DFT results

| Formula | Symmetry | Theory | Formation energy [eV per atom] |
|---|---|---|---|
| CaGaZn | P-6m2, No. 187 | r²SCAN | -0.47 |